Simulation summary

## Ga4Co3Y2 in #69
r²SCAN results
E above hull: 156 meV per atom
E_coh: 4.11 eV/atom
D(EF): 0.51 per eV per atom
Sommerfeld parameter γ from the bare DOS at EF: 10.80 mJ/(mol K²)
density ρ: 7.00 g/cm^3

## VYSe4 in #2
r2SCAN+rVV10 results
molar heat capacity at constant volume at 50 K: 57.6 J/(mol K)
molar heat capacity at constant volume at 100 K: 99.6 J/(mol K)
molar heat capacity at constant volume at 200 K: 129.6 J/(mol K)
molar heat capacity at constant volume at 298 K: 139.2 J/(mol K)
molar heat capacity at constant volume at 600 K: 147.0 J/(mol K)
molar heat capacity at constant volume at 1000 K: 148.8 J/(mol K)

## Ru4CrTi3 in #123
r²SCAN results
E above hull: 51 meV per atom
E_coh: 5.92 eV/atom
D(EF): 0.33 per eV per atom
Sommerfeld parameter γ from the bare DOS at EF: 6.16 mJ/(mol K²)
density ρ: 8.78 g/cm^3

## CdMgO2 in #166
GGA-PBEsol results
lowest Γ-point phonon frequency excluding acoustic modes (imaginary reported as negative): 154.0 cm-1
directionally averaged linear coefficient of thermal expansion (CTE) at 300 K: 11.99 10⁻⁶/K
in-plane (⊥ c) coefficient of linear thermal expansion at 300 K: 12.59 10⁻⁶/K
c-axis coefficient of thermal expansion (CTE) at 300 K: 10.80 10⁻⁶/K
mean Gruneisen parameter ⟨γ⟩ (300 K): 1.723
Cp at 300 K: 85.16 J/(mol K)